First-principles data

compound  space group  theory  result
Sr2MgAu2  Immm  r2SCAN  daylight through a 10 nm film 47 %; width of hyperbolic range 0.00 eV; mean interband ε2 from 800 to 2500 nm 34
orthorhombic ordered Ba0.5Sr0.5Au  Amm2, orthorhombic  r2SCAN  daylight through a 10 nm film 61 %; width of hyperbolic range 0.00 eV; mean interband ε2 from 800 to 2500 nm 24
tetragonal Au2Ca4N  I4/mmm, tetragonal  r2SCAN  daylight through a 10 nm film 50 %; width of hyperbolic range 0.00 eV; mean interband ε2 from 800 to 2500 nm 20
Ba2SrLaSe4  P2/m  r²SCAN+rVV10  daylight through a 10 nm film 94 %; width of hyperbolic range 0.00 eV; mean interband ε2 from 800 to 2500 nm 0.79
monoclinic AsSi2Te3Y6  C2/m, monoclinic  r²SCAN+rVV10  daylight through a 10 nm film 43 %; width of hyperbolic range 0.00 eV; mean interband ε2 from 800 to 2500 nm 4.0
orthorhombic Ba3LaS4  Cmmm, orthorhombic  r²SCAN+rVV10  daylight through a 10 nm film 95 %; width of hyperbolic range 0.00 eV; mean interband ε2 from 800 to 2500 nm 0.69
hexagonal Ni2SiSr  P6_3/mmc, hexagonal  r2SCAN  daylight through a 10 nm film 37 %; width of hyperbolic range 0.95 eV; mean interband ε2 from 800 to 2500 nm 6.9
monoclinic SbSe6Sn2  C2/m, monoclinic  r²SCAN+rVV10  daylight through a 10 nm film 59 %; width of hyperbolic range 0.40 eV; mean interband ε2 from 800 to 2500 nm 4.6
Ca2PdSi  R3m  r²SCAN+rVV10  daylight through a 10 nm film 61 %; width of hyperbolic range 0.00 eV; mean interband ε2 from 800 to 2500 nm 28
tetragonal Ag2BaLi4  P4_2/mnm, tetragonal  r2SCAN  daylight through a 10 nm film 59 %; width of hyperbolic range 0.00 eV; mean interband ε2 from 800 to 2500 nm 35
zinc blende chromium mononitride  -  r2SCAN  daylight through a 10 nm film 25 %; mean interband ε2 from 800 to 2500 nm 14
orthorhombic MgSc2Se3  Immm, orthorhombic  r2SCAN  daylight through a 10 nm film 87 %; width of hyperbolic range 0.00 eV; mean interband ε2 from 800 to 2500 nm 11